Calculated properties

* Y3Fe4B4C3 (I4/mmm, #139): r2SCAN maximum ρλ over the transport axes 209 ×10⁻¹⁶ Ω m²
* ordered YCu2Ga1.5Al0.5 (P-4m2, #115): r2SCAN maximum ρλ over the transport axes 12.7 ×10⁻¹⁶ Ω m²
* Y5Au4In (P4/mmm): r2SCAN maximum ρλ over the transport axes 18.8 ×10⁻¹⁶ Ω m²
* LiY2Te3 (Immm, #71): r2SCAN+rVV10 maximum ρλ over the transport axes 35.9 ×10⁻¹⁶ Ω m²
* Ti3IrGa2 (C2/c, #15): r2SCAN maximum ρλ over the transport axes 23.3 ×10⁻¹⁶ Ω m²
* Hf5Zr5Ga6 (Amm2): r2SCAN maximum ρλ over the transport axes 33.4 ×10⁻¹⁶ Ω m², current spin polarisation P -2 %
* BiIrTe (P21/c): r2SCAN+rVV10 maximum ρλ over the transport axes 117 ×10⁻¹⁶ Ω m²
* Fe5Zn3 (Cmmm): r2SCAN maximum ρλ over the transport axes 14.5 ×10⁻¹⁶ Ω m², current spin polarisation P 59 %
* MoPd6Ga (P4/mmm): r2SCAN maximum ρλ over the transport axes 50.9 ×10⁻¹⁶ Ω m²
* YSc2Al (Immm, #71): r2SCAN maximum ρλ over the transport axes 22.6 ×10⁻¹⁶ Ω m²
* CaAuIn (P-62m, #189): r2SCAN maximum ρλ over the transport axes 19.1 ×10⁻¹⁶ Ω m²
* Zr6ON2 (Pnnm, #58): r2SCAN maximum ρλ over the transport axes 36.0 ×10⁻¹⁶ Ω m²
* Hf2Pd9Bi (P4/mmm, #123): r2SCAN maximum ρλ over the transport axes 63.0 ×10⁻¹⁶ Ω m²
* FeCo5Al6 (Cmmm, #65): r2SCAN maximum ρλ over the transport axes 22.0 ×10⁻¹⁶ Ω m², current spin polarisation P -12 %
* 1T-SiTe2: r2SCAN+rVV10 maximum ρλ over the transport axes 92.2 ×10⁻¹⁶ Ω m²
* Pd2PtCu5 (I4/mmm, #139): r2SCAN maximum ρλ over the transport axes 13.9 ×10⁻¹⁶ Ω m²
* Mg5PtIn (P4/mmm, #123): r2SCAN maximum ρλ over the transport axes 15.1 ×10⁻¹⁶ Ω m²
* InSn2Bi (I-42d, #122): r2SCAN+rVV10 maximum ρλ over the transport axes 118 ×10⁻¹⁶ Ω m²
* PaNiRh2 (P4/mmm, #123): r2SCAN maximum ρλ over the transport axes 14.8 ×10⁻¹⁶ Ω m², current spin polarisation P -1 %
* YMg2Pt (Cmcm, #63): r2SCAN maximum ρλ over the transport axes 27.4 ×10⁻¹⁶ Ω m²
* Mn5Ge (Cmmm, #65): r2SCAN maximum ρλ over the transport axes 17.8 ×10⁻¹⁶ Ω m², current spin polarisation P -1 %
* HfSiSe (P4/nmm, #129): r2SCAN maximum ρλ over the transport axes 160 ×10⁻¹⁶ Ω m²
* Zn2Ga4Al (R-3m): r2SCAN maximum ρλ over the transport axes 7.16 ×10⁻¹⁶ Ω m²
* Zr4CoZn (P4/mcc, #124): r2SCAN maximum ρλ over the transport axes 16.5 ×10⁻¹⁶ Ω m², current spin polarisation P 0.0 %